{"compound": "In2Al2P3As", "space_group": "P-4m2", "method": "OFR2", "volume of the unit cell (8 atoms) [Å³]": 186.7}
{"compound": "CrWN2", "space_group": "No. 25", "method": "DFT-PBEsol", "volume of the unit cell [Å³]": 36.18, "number of formula units Z": 1}
{"compound": "CoAl7", "space_group": "No. 225", "method": "SevenNet-0 (machine-learned potential)", "volume of the unit cell [Å³]": 475.3, "number of atoms in the cell": 32, "volume per atom [Å³]": 14.85}
{"compound": "α-ZrNI", "space_group": "Pmmn", "method": "CHGNet 0.3.0+D3(BJ) (machine-learned potential)", "volume of the unit cell [Å³]": 144.4, "number of formula units Z": 2}
{"compound": "MnPd4Cu3", "space_group": "No. 123", "method": "PET-OMat-S (machine-learned potential)", "volume of the unit cell [Å³]": 111.4, "number of formula units Z": 1}
{"compound": "Pb4SnSTe4", "space_group": "No. 166", "method": "PET-OMAD-S (machine-learned potential)", "volume of the unit cell (hexagonal axes, 30 atoms) [Å³]": 939.1}
{"compound": "Ga2SiO5", "space_group": "No. 62", "method": "DFT-PBEsol", "volume of the unit cell [Å³]": 363.1, "number of atoms in the cell": 32, "volume per atom [Å³]": 11.35}
{"compound": "K2CuAs", "space_group": "No. 63", "method": "DFT-PBEsol", "volume of the unit cell [Å³]": 432.9, "number of formula units Z": 4}
{"compound": "Ca3Sc2O6", "space_group": "No. 139", "method": "SG4", "volume of the unit cell (Z = 2) [Å³]": 299.2, "volume per atom [Å³]": 13.60}
{"compound": "MnFe2Si3", "space_group": "No. 65", "method": "DFT-r2SCAN", "volume of the unit cell [Å³]": 123.2, "number of formula units Z": 2}
{"compound": "Be3Si3O6N2", "space_group": "No. 146", "method": "DFT-r2SCAN", "volume of the unit cell (hexagonal axes) [Å³]": 1171, "number of formula units Z": 9}
{"compound": "TaInSe2", "space_group": "P-6m2", "method": "PET-OMAD-S (machine-learned potential)", "volume of the unit cell [Å³]": 91.51, "number of atoms in the cell": 4, "volume per atom [Å³]": 22.88}
{"compound": "HfZrVSe6", "space_group": "No. 146", "method": "r2SCAN+D3(BJ)", "volume of the unit cell (hexagonal axes, Z = 3) [Å³]": 639.1}
{"compound": "C14H20Se4", "space_group": "No. 14", "method": "r2SCAN+rVV10", "volume of the unit cell [Å³]": 785.8, "number of atoms in the cell": 76}
{"compound": "Li3Cl2F", "space_group": "No. 139", "method": "DFT-PBEsol", "volume of the unit cell [Å³]": 170.2, "number of formula units Z": 2, "volume per atom [Å³]": 14.18}
{"compound": "In2GaSb3", "space_group": "No. 119", "method": "DFT-PBE", "volume of the unit cell (12 atoms) [Å³]": 412.0}
{"compound": "Zr3AlTe", "space_group": "No. 63", "method": "DFT (LDA)", "volume of the unit cell [Å³]": 461.2, "number of atoms in the cell": 20}
{"compound": "V6GeAs", "space_group": "Pm-3", "method": "DFT-PBEsol", "volume of the unit cell [Å³]": 104.0, "number of formula units Z": 1}
{"compound": "SrMg2Pt", "space_group": "Cmcm", "method": "DFT-r2SCAN", "volume of the unit cell (Z = 4) [Å³]": 398.6}
{"compound": "Ca4Al2Sb2Te3", "space_group": "No. 166", "method": "r2SCAN+rVV10", "volume of the unit cell (hexagonal axes, 33 atoms) [Å³]": 994.6}
{"compound": "zinc blende TiC", "method": "DFT-PBE", "volume of the unit cell [Å³]": 105.8, "number of atoms in the cell": 8}
{"compound": "r-BN", "space_group": "No. 160", "method": "DFT (LDA)", "volume of the unit cell (hexagonal axes) [Å³]": 51.52, "number of atoms in the cell": 6}
{"compound": "Rb2CePaTe4", "space_group": "No. 10", "method": "r2SCAN+rVV10", "volume of the unit cell [Å³]": 310.7, "number of atoms in the cell": 8, "volume per atom [Å³]": 38.84}
{"compound": "ScGaO3", "space_group": "No. 167", "method": "DFT-r2SCAN", "volume of the unit cell (hexagonal axes, 30 atoms) [Å³]": 308.3}